First-principles data

formula & symmetry & method & remark & highest-frequency Γ mode without LO–TO splitting [1/cm] \\
\hline
LiO3 & Imm2 & DFT (r2SCAN) & without LO-TO splitting & 1103 \\
SrGa$_{2}$B$_{2}$O$_{7}$ & Cmcm & DFT (r2SCAN) & without LO-TO splitting & 1398 \\